Computed values

Ti₄GaC₂S (P6̄m2, No. 187) by DFT (LDA) (remark: doubtful: it includes the strain energy of another functional's geometry) => E_f -1.2 eV/atom